Computed values

- Pd2CuSn in Pmmm: HSE06 unit cell volume 248.1 Å³, number of atoms in the cell 16, volume per atom 15.50 Å³
- Ni2Zn13 in P-1: r2SCAN cell volume V (Z = 1) 206.2 Å³